{"compound": "Hg4CdSe2Te3", "space_group": "#119", "method": "MACE-MPA-0 (machine-learned potential)", "unit cell volume [Å³]": 691.9, "number of formula units Z": 2}
{"compound": "Al4CuRu", "space_group": "#166", "method": "HSE06 hybrid DFT", "unit cell volume (hexagonal axes, 18 atoms) [Å³]": 295.5}